Within r²SCAN, CsBeMnS3 in Cmcm is found to have an energy above hull of 40 meV/atom, a cohesive energy of 3.94 eV/atom and a density of 3.58 g/cm³.
TlFeMo2O8 in #62 was studied in r²SCAN+U shifted to the HSE06 gap, where its onset of direct absorption at 1 per μm equals 3.73 eV, its calculated onset above band gap equals 0.04 eV, its onset of direct absorption at 10 per μm equals 4.08 eV, its direct absorption at 589 nm equals 0.00 per μm and its efficiency of an ideal solar cell 0.5 μm thick by direct absorption equals 0.5 %.
Within r²SCAN, BaPd4BiAs2 in P4/mmm is found to have an elastic constant (C11) of 93.1 GPa, an elastic constant (C12) of 67.4 GPa, an elastic constant (C13) of 62.0 GPa, an elastic constant (C33) of 86.8 GPa, an elastic constant (C44) of 21.1 GPa and an elastic constant (C66) of 11.0 GPa.
Mobile electrons in Ba3ZrSn2O9 in #164 was studied in r²SCAN + SOC, where its highest power factor over relaxation time (300 K) equals 2.5 ×10¹⁰ W/(m K² s), its highest power factor over relaxation time (600 K) equals 6.8 ×10¹⁰ W/(m K² s) and its highest power factor over relaxation time (900 K) equals 12 ×10¹⁰ W/(m K² s).
Y2Zn in #62 was studied in r²SCAN, where its width of hyperbolic range equals 0.00 eV and its mean interband ε2 from 800 to 2500 nm equals 39.
K2MgSnS4 in #121 was studied in DD-PBE0, where its calculated band gap equals 4.26 eV.
KRaY(BO3)2 in #160 was studied in r²SCAN, where its field gradient Vzz (K) equals 4.04 ×10²¹ V/m², its field gradient's asymmetry (K) equals 0.00, its quadrupole coupling size (K) equals 5.88 MHz, its highest NQR line (K) equals 2.94 MHz, its field gradient Vzz (Ra) equals 25.5 ×10²¹ V/m² and its field gradient's asymmetry (Ra) equals 0.00.
ordered IrIn0.5Ga0.5 in #123 was studied in r²SCAN, where its bulk modulus equals 218 GPa.
Within r²SCAN with HSE06 band edges, a Si-on-N antisite defect in alpha-silicon nitride in #159 (2a site (0, 0, 0.29), most favorable growth conditions for the defect) (remark: further charges may be stable) is found to have a formation energy with Fermi level at valence band top (charge +1) of 2.20 eV, a formation energy with Fermi level at valence band top (charge 0) of 6.13 eV and a formation energy with Fermi level at valence band top (charge -1) of 10.57 eV.
Within G0W0@r²SCAN (with r²SCAN's spin-orbit coupling added), Ra2AgScO4 in #123 is found to have a calculated least direct gap by G0W0 with spin-orbit coupling of 3.66 eV and a calculated excess of the least direct gap over the band gap by G0W0 with spin-orbit coupling of 0.31 eV.
InGaAlSb3 in #44 was studied in r²SCAN+rVV10, where its field gradient Vzz (In) equals -2.28 ×10²¹ V/m², its field gradient's asymmetry (In) equals 0.47, its quadrupole coupling size (In) equals 42.5 MHz, its highest NQR line (In) equals 6.96 MHz, its field gradient Vzz (Ga) equals 0.50 ×10²¹ V/m² and its field gradient's asymmetry (Ga) equals 0.24.
C4H12Cl2PdS2 in #14 was studied in r²SCAN+rVV10, where its distance to the next valence band equals 0.00 eV.